Calculated properties

Q: What does r2SCAN give for chromium platinum nitride (Cr<sub>2</sub>PtN) in Pmmn?
A: The resistivity times mean free path along worst axis is 543 ×10⁻¹⁶ Ω m².